DFT results

Task: estimate the DFT-PBEsol result for Cu₂Ni₆Co₂H₅ (P3̄m1).
Answer: maximum local magnetic moment 1.67 μB and E(lowest non-FM order) − E(FM) -7 meV per magnetic atom

Q: What does DFT-r2SCAN give for Li3Mn4CoNi4Si4 (P-43m)?
A: The maximum local magnetic moment is 3.61 μB, the magnetization is 1.13 T, the Fermi-level spin polarization magnitude is 100 % and the E(lowest non-FM order) − E(FM) is 61 meV per magnetic atom.